Calculations on Ga2MnF6 in C2/c with r²SCAN+U yield an isochoric heat capacity (50 K) of 53.1 J/(mol K), an isochoric heat capacity (100 K) of 108.0 J/(mol K), an isochoric heat capacity (200 K) of 165.6 J/(mol K), an isochoric heat capacity (298 K) of 190.8 J/(mol K), an isochoric heat capacity (600 K) of 214.2 J/(mol K) and an isochoric heat capacity (1000 K) of 220.5 J/(mol K).

With DFT-r2SCAN, we obtain for Zr3AlN2 in P63/mmc an isochoric heat capacity (50 K) of 16.8 J/(mol K), an isochoric heat capacity (100 K) of 57.0 J/(mol K), an isochoric heat capacity (200 K) of 103.8 J/(mol K), an isochoric heat capacity (298 K) of 124.2 J/(mol K), an isochoric heat capacity (600 K) of 142.2 J/(mol K) and an isochoric heat capacity (1000 K) of 147.0 J/(mol K).

Calculations on TiIn3Y3S8 in R-3m with r²SCAN+rVV10 yield an isochoric heat capacity (50 K) of 118 J/(mol K), an isochoric heat capacity (100 K) of 231 J/(mol K), an isochoric heat capacity (200 K) of 324 J/(mol K), an isochoric heat capacity (298 K) of 350 J/(mol K), an isochoric heat capacity (600 K) of 368 J/(mol K) and an isochoric heat capacity (1000 K) of 372 J/(mol K).

Calculations on MgSrBaTe3 in Pnma with r²SCAN+rVV10 yield an isochoric heat capacity (50 K) of 79.8 J/(mol K), an isochoric heat capacity (100 K) of 119.4 J/(mol K), an isochoric heat capacity (200 K) of 139.8 J/(mol K), an isochoric heat capacity (298 K) of 145.2 J/(mol K), an isochoric heat capacity (600 K) of 148.2 J/(mol K) and an isochoric heat capacity (1000 K) of 149.4 J/(mol K).

Calculations on L12 Ir3Ta with DFT-r2SCAN yield an isochoric heat capacity (50 K) of 29.2 J/(mol K), an isochoric heat capacity (100 K) of 69.6 J/(mol K), an isochoric heat capacity (200 K) of 90.8 J/(mol K), an isochoric heat capacity (298 K) of 95.6 J/(mol K), an isochoric heat capacity (600 K) of 98.8 J/(mol K) and an isochoric heat capacity (1000 K) of 99.2 J/(mol K).

Calculations on ZrTi7N8 in Fm-3m with DFT-r2SCAN yield an isochoric heat capacity (50 K) of 19 J/(mol K), an isochoric heat capacity (100 K) of 96 J/(mol K), an isochoric heat capacity (200 K) of 227 J/(mol K), an isochoric heat capacity (298 K) of 298 J/(mol K), an isochoric heat capacity (600 K) of 368 J/(mol K) and an isochoric heat capacity (1000 K) of 387 J/(mol K).

Calculations on CuPt-ordered In0.5Ga0.5As in R3m with r²SCAN+rVV10 yield an isochoric heat capacity (50 K) of 16.2 J/(mol K), an isochoric heat capacity (100 K) of 31.8 J/(mol K), an isochoric heat capacity (200 K) of 43.8 J/(mol K), an isochoric heat capacity (298 K) of 47.0 J/(mol K), an isochoric heat capacity (600 K) of 49.2 J/(mol K) and an isochoric heat capacity (1000 K) of 49.6 J/(mol K).

Calculations on Rb2CeSc2S6 in C2/m with r²SCAN+rVV10 yield an isochoric heat capacity (50 K) of 73 J/(mol K), an isochoric heat capacity (100 K) of 160 J/(mol K), an isochoric heat capacity (200 K) of 233 J/(mol K), an isochoric heat capacity (298 K) of 254 J/(mol K), an isochoric heat capacity (600 K) of 270 J/(mol K) and an isochoric heat capacity (1000 K) of 273 J/(mol K).

Calculations on RhV in Cmmm with DFT-r2SCAN yield an isochoric heat capacity (50 K) of 8.6 J/(mol K), an isochoric heat capacity (100 K) of 27.4 J/(mol K), an isochoric heat capacity (200 K) of 42.2 J/(mol K), an isochoric heat capacity (298 K) of 46.2 J/(mol K), an isochoric heat capacity (600 K) of 49.0 J/(mol K) and an isochoric heat capacity (1000 K) of 49.6 J/(mol K).

With DFT-r2SCAN, we obtain for AlF3 in P4/nmm an isochoric heat capacity (50 K) of 8.0 J/(mol K), an isochoric heat capacity (100 K) of 26.8 J/(mol K), an isochoric heat capacity (200 K) of 57.2 J/(mol K), an isochoric heat capacity (298 K) of 74.0 J/(mol K), an isochoric heat capacity (600 K) of 91.6 J/(mol K) and an isochoric heat capacity (1000 K) of 96.8 J/(mol K). In the lab, AlF3 (R-3c) shows a heat capacity of 75.1 J/(mol K) (298 K).

Calculations on Rb2NbF6 in P-3m1 with DFT-r2SCAN yield an isochoric heat capacity (50 K) of 76.5 J/(mol K), an isochoric heat capacity (100 K) of 130.5 J/(mol K), an isochoric heat capacity (200 K) of 179.1 J/(mol K), an isochoric heat capacity (298 K) of 199.8 J/(mol K), an isochoric heat capacity (600 K) of 216.9 J/(mol K) and an isochoric heat capacity (1000 K) of 221.4 J/(mol K).

With r²SCAN+rVV10, we obtain for GdBaCl5 in C2/c an isochoric heat capacity (50 K) of 61.6 J/(mol K), an isochoric heat capacity (100 K) of 120.4 J/(mol K), an isochoric heat capacity (200 K) of 156.8 J/(mol K), an isochoric heat capacity (298 K) of 166.6 J/(mol K), an isochoric heat capacity (600 K) of 172.2 J/(mol K) and an isochoric heat capacity (1000 K) of 173.6 J/(mol K).